Computed values

- spinel Co2FeS4: r2SCAN formation energy relative to the convex hull 21 meV per atom, energy of cohesion 4.23 eV atom⁻¹, D_calc 4.65 g cm⁻³